{"compound": "IrBa₃TlO₆", "space_group": "No. 167", "method": "r2SCAN", "in-plane (ab) hole effective mass [m_e]": 7.9, "effective mass of holes in the c direction [m_e]": 1.1}
{"compound": "NbGd₃O₇", "space_group": "No. 62", "method": "r2SCAN", "hole eff. mass (b direction) [m_e]": 1.3, "effective mass of holes in the c direction [m_e]": 4.9, "effective hole mass parallel to a [m_e]": 6.3}
{"compound": "NbTiBiO₆", "space_group": "No. 163", "method": "r2SCAN", "in-plane (ab) hole effective mass [m_e]": 0.55, "effective mass of holes in the c direction [m_e]": 0.62}
{"compound": "2H-lead diiodide", "method": "r2SCAN+rVV10", "in-plane (ab) hole effective mass [m_e]": 1.2, "effective mass of holes in the c direction [m_e]": 0.88}
{"compound": "Ta4Ir5Sb5", "space_group": "I-4", "method": "r2SCAN", "in-plane (ab) hole effective mass [m_e]": 1.3, "effective mass of holes in the c direction [m_e]": 0.58}
{"compound": "AmAl₂Se₄", "space_group": "No. 66", "method": "r2SCAN+rVV10", "effective mass of holes in the c direction [m_e]": 11, "hole eff. mass (b direction) [m_e]": 12, "effective hole mass parallel to a [m_e]": 27}
{"compound": "CdSbCl", "space_group": "No. 46", "method": "r2SCAN+rVV10", "effective mass of holes in the c direction [m_e]": 0.14, "hole eff. mass (b direction) [m_e]": 0.31, "effective hole mass parallel to a [m_e]": 1.8}
{"compound": "Ba₂GeF₈", "space_group": "No. 12", "method": "r2SCAN", "hole effective mass at 5° from the a axis [m_e]": 2.8, "hole effective mass at 5° from the c* axis [m_e]": 20}
{"compound": "PuNaCsCl₆", "space_group": "No. 163", "method": "r2SCAN+rVV10", "in-plane (ab) hole effective mass [m_e]": 9.1}
{"compound": "GaIn₂F₅", "space_group": "No. 123", "method": "r2SCAN", "in-plane (ab) hole effective mass [m_e]": 1.3, "effective mass of holes in the c direction [m_e]": 1.0}
{"compound": "Na₂LiMnCO₇P", "space_group": "No. 11", "method": "r2SCAN+U", "hole effective mass at 9° from the c* axis [m_e]": 31, "hole eff. mass (b direction) [m_e]": 45}
{"compound": "Y₂AtBr₂", "space_group": "No. 12", "method": "r2SCAN+rVV10", "hole eff. mass (b direction) [m_e]": 5.5, "hole effective mass at 19° from the a* axis [m_e]": 15, "hole effective mass at 19 degrees from the crystallographic c direction [m_e]": 20}
{"compound": "La₃O₃Cl", "space_group": "No. 148", "method": "r2SCAN", "in-plane (ab) hole effective mass [m_e]": 2.6, "effective mass of holes in the c direction [m_e]": 7.8}
{"compound": "NaHgAlCl6", "space_group": "C2", "method": "r2SCAN+rVV10", "effective mass of holes normal to the (100) plane [m_e]": 2.3, "effective mass of holes in the c direction [m_e]": 12, "hole eff. mass (b direction) [m_e]": 21}
{"compound": "Ca₂Co₂B₂P₄O₁₆(OH)₂·4H₂O", "space_group": "No. 2", "method": "r2SCAN+U", "effective hole mass parallel to a [m_e]": 26}
{"compound": "BeNa₂H₄", "space_group": "No. 62", "method": "r2SCAN", "hole eff. mass (b direction) [m_e]": 1.6, "effective mass of holes in the c direction [m_e]": 2.3, "effective hole mass parallel to a [m_e]": 4.6}
{"compound": "Ta₆ErCsCl₁₈", "space_group": "No. 163", "method": "r2SCAN+rVV10", "in-plane (ab) hole effective mass [m_e]": 49, "effective mass of holes in the c direction [m_e]": 0.92}
{"compound": "FeNiAgF₆", "space_group": "No. 163", "method": "r2SCAN+U", "in-plane (ab) hole effective mass [m_e]": 9.5, "effective mass of holes in the c direction [m_e]": 5.9}
{"compound": "GdFrTe₂", "space_group": "No. 166", "method": "r2SCAN+rVV10", "in-plane (ab) hole effective mass [m_e]": 0.46, "effective mass of holes in the c direction [m_e]": 3.9}
{"compound": "CdSbI", "space_group": "No. 11", "method": "r2SCAN+rVV10", "effective hole mass parallel to a [m_e]": 0.21, "hole eff. mass (b direction) [m_e]": 2.4, "hole effective mass perpendicular to the ab plane [m_e]": 5.8}
{"compound": "Ba5Bi2OSe", "space_group": "P4/mmm", "method": "r2SCAN+rVV10", "in-plane (ab) hole effective mass [m_e]": 0.21, "effective mass of holes in the c direction [m_e]": 3.2}
{"compound": "Nb₂ThSrO₈", "space_group": "No. 82", "method": "r2SCAN", "in-plane (ab) hole effective mass [m_e]": 3.1, "effective mass of holes in the c direction [m_e]": 4.4}
{"compound": "C10H8Cl2N2S2Si", "space_group": "P-1", "method": "r2SCAN+rVV10", "hole effective mass at 2° from the a axis [m_e]": 1.2, "effective mass of holes at an angle of 22° to [011̄] [m_e]": 13, "effective mass of holes at an angle of 15° to [011] [m_e]": 37}
{"compound": "AuPtF₆", "space_group": "No. 15", "method": "r2SCAN", "effective mass of holes at an angle of 2° to [101̄] [m_e]": 1.5, "effective mass of holes at an angle of 4° to [101] [m_e]": 9.5, "hole eff. mass (b direction) [m_e]": 18}
{"compound": "RbFr₂F₃", "space_group": "No. 71", "method": "r2SCAN", "hole eff. mass (b direction) [m_e]": 0.72, "effective hole mass parallel to a [m_e]": 16}
{"compound": "Np₂Tl₃NaTe₆", "space_group": "No. 12", "method": "r2SCAN+rVV10", "hole effective mass at 4° from the c* axis [m_e]": 0.60, "hole eff. mass (b direction) [m_e]": 1.7, "hole effective mass at 4° from the a axis [m_e]": 2.0}
{"compound": "Cu₂Tl₂S₃", "space_group": "No. 62", "method": "r2SCAN", "hole eff. mass (b direction) [m_e]": 0.52, "effective mass of holes in the c direction [m_e]": 24, "effective hole mass parallel to a [m_e]": 29}
{"compound": "BiCa₃P", "space_group": "No. 15", "method": "r2SCAN+rVV10", "m_h* along [101̄] [m_e]": 0.62, "hole eff. mass (b direction) [m_e]": 0.67, "effective mass of holes at an angle of 2° to [101] [m_e]": 1.5}
{"compound": "Cd₄CaF₁₀", "space_group": "No. 139", "method": "r2SCAN", "in-plane (ab) hole effective mass [m_e]": 2.5, "effective mass of holes in the c direction [m_e]": 15}
{"compound": "Gd₂H₂I₃Br", "space_group": "No. 156", "method": "r2SCAN+rVV10", "in-plane (ab) hole effective mass [m_e]": 1.3, "effective mass of holes in the c direction [m_e]": 2.1}
{"compound": "LaBaON", "space_group": "No. 26", "method": "r2SCAN", "effective mass of holes in the c direction [m_e]": 1.0, "effective hole mass parallel to a [m_e]": 1.4, "hole eff. mass (b direction) [m_e]": 21}
{"compound": "MgBaSe₂", "space_group": "No. 63", "method": "r2SCAN+rVV10", "effective mass of holes in the c direction [m_e]": 0.30, "hole eff. mass (b direction) [m_e]": 2.4, "effective hole mass parallel to a [m_e]": 5.0}